Simulation summary

[HSE] KLa2Ga3GeAs4O2 (space group P21/m): E_f = -1.36 eV/atom
[HSE] low quartz (silica), Al_Si–S_O: binding energy of the complex (Fermi energy at mid-gap, energy cost of separating the pair) = 0.23 eV, binding energy of the complex (Fermi energy at the conduction band edge, energy cost of separating the pair) = 0.23 eV, binding energy of the complex (neutral pair from neutral constituents, energy cost of separating the pair) = 1.92 eV